crystal, space group, system, theory, remark, result
alpha-B, #166, -2.4% biaxial strain in the (0001) plane, PBEsol, without LO-TO splitting, highest zone-center phonon 1210 cm⁻¹
URb2Se2S2, #71, -, r2SCAN+rVV10, -, mean Bader basin volume (Rb) 28.6 Å³; mean Bader basin volume (U) 18.5 Å³; mean Bader basin volume (Se) 35.2 Å³; mean Bader basin volume (S) 36.6 Å³
4H-SiC, -, "Fe incorporated on the C sublattice (Fe_{C}), site 2a at 0 0 0.19", HSE06, further charges may be stable, transition level above valence band (+3/+2) 0.31 eV; transition level below conduction band (+3/+2) 2.83 eV; transition level above valence band (+1/0) 1.91 eV; transition level below conduction band (+1/0) 1.23 eV; transition level above valence band (0/-2) 2.98 eV; transition level below conduction band (0/-2) 0.16 eV
α-BiNbO4 (010) deposited on orthorhombic Ge2ON2 (110), -, -, r2SCAN+rVV10 with HSE06 band edges, -, valence offset (film less substrate) 0.10 eV
Sn2MoF8, P-1, -, r2SCAN+U+rVV10 shifted to the HSE06 gap, -, refractive index at long wavelengths 1.81; electronic permittivity 3.27; refractive index at 589 nm 1.87; birefringence at long wavelengths 0.111; birefringence at 589 nm 0.144; onset of direct absorption at 1 per μm 2.41 eV
Ra2AmNbO6, Fm-3m, -, r2SCAN shifted to the HSE06 gap, -, refractive index at long wavelengths 2.10; electronic permittivity 4.42; refractive index at 589 nm 2.17; onset of direct absorption at 1 per μm 2.71 eV; computed onset above band gap 0.21 eV; onset of direct absorption at 10 per μm 3.31 eV
Ag2CuY3, #123, -, r2SCAN, -, interband ε2 (3 eV) 5.6; interband ε2 (5 eV) 6.4
MnCuS2, #8, -, r2SCAN, -, volume 19.0 Å³ per atom
RuMg3Sc2, #123, -, r2SCAN, -, colour CIELAB (L*) 85; colour CIELAB (a*) 0.00; colour CIELAB (b*) 5; colour CIELAB (C*) 5
RuAl(110) on La2SiO5(−101) (X1 oxyorthosilicate structure), -, -, r2SCAN+rVV10, this method failed its lab check, work of separation 1.20 J/m²; work of adhesion (at most twice the metal's surface energy) 1.20 J/m²; contact angle 124 degrees
ceria (CeO2), Fm-3m, "Pr substituting for Ce, 1 in 16", PBEsol, -, lattice constant a 5.396 Å; mean distance from the doped site to its 8 nearest neighbours 2.329 Å; change in volume per atom -0.103 %
Al3Pt4Mn, #166, -, r2SCAN, -, volume 14.6 Å³ per atom